[DFT (r2SCAN)] La3Pt4As4 [Immm, no. 71]: formation energy from the elements = -1.20 eV/atom
[DFT (r2SCAN)] K2CdF6 [Fm-3m, no. 225]: formation energy from the elements = -2.07 eV/atom
[DFT (r2SCAN)] AlBP2 [Pmn2_1, no. 31]: formation energy from the elements = -0.36 eV/atom
[DFT (r2SCAN)] NiRh2Pt5 [Fmmm, no. 69]: formation energy from the elements = -0.05 eV/atom
[DFT (r2SCAN)] YIr3Ga2 [P6/mmm, no. 191]: formation energy from the elements = -0.71 eV/atom
[DFT (PBEsol)] Zr3Nb3SiAs2 [P-62m, no. 189]: formation energy from the elements = -0.82 eV/atom
[DFT (r2SCAN)] NbVPd4 [C2/m, no. 12]: formation energy from the elements = -0.37 eV/atom
[DFT (r2SCAN)] Sr3W2N6 [I4/mmm]: formation energy from the elements = -1.06 eV/atom
[DFT (LDA)] uranium arsenide [P6_3/mmc, no. 194], initially NiAs-type: formation energy from the elements = -0.33 eV/atom; vs experimental value: UAs (Fm-3m): formation enthalpy = -234.3 kJ/mol (298 K)
[r2SCAN+rVV10] Ag4WTe4 [P1, no. 1]: formation energy from the elements = 0.09 eV/atom
[DFT (r2SCAN)] Ta2RuRh [C2/m, no. 12]: formation energy from the elements = -0.40 eV/atom
[r2SCAN+rVV10] K3Ag3Sb2 [R-3m, no. 166]: formation energy from the elements = -0.40 eV/atom
[optPBE-vdW] ordered Sn0.2Ge0.7Si0.1 [Imm2, no. 44]: formation energy from the elements = 0.05 eV/atom
[DFT (r2SCAN)] Sr2Co2Ge2N [C2/m]: formation energy from the elements = -0.52 eV/atom
[DFT (r2SCAN)] InTaF6 [P1, no. 1]: formation energy from the elements = -3.13 eV/atom
[DFT (r2SCAN)] HgAs2S4 [P2_1/c, no. 14]: formation energy from the elements = -0.17 eV/atom
[DFT (LDA)] TaCoNiPt [F-43m, no. 216]: formation energy from the elements = -0.32 eV/atom
[DFT (r2SCAN)] colquiriite-type LiCaGaF6: formation energy from the elements = -3.44 eV/atom
[r2SCANh] α-strontium metasilicate: formation energy from the elements = -3.29 eV/atom; vs experimental value: formation enthalpy = -1633.9 kJ/mol (298 K)
[r2SCAN+rVV10] RuMo2Te4 [P1, no. 1]: formation energy from the elements = -0.32 eV/atom
[DFT (PBEsol)] Nb2Si2CGe3 [Cmm2, no. 35]: formation energy from the elements = 0.25 eV/atom
[r2SCAN+D3(BJ)] HfZrV2Se8 [C2/m], sheet, 1 layer: formation energy from the elements = -1.05 eV/atom
[DFT (r2SCAN)] Rh4Cu3 [I4/mmm, no. 139]: formation energy from the elements = 0.05 eV/atom
[r2SCANh] Ba4Ti4(CN2)F22 [P-1, no. 2]: formation energy from the elements = -3.63 eV/atom